spin-polarised G0W0@r2SCAN (with PBEsol+U's spin-orbit coupling added) predicts that α-Fe2O3 (R-3c) (start: r²SCAN) has a band gap by G0W0 from r2SCAN with spin-orbit coupling of 2.29 eV, a splitting of the conduction edge between the spins by G0W0 from r2SCAN with spin-orbit coupling of 0.00 eV and a margin from the conduction edge up to the lowest empty d level by G0W0 from r2SCAN with spin-orbit coupling of 0.00 eV.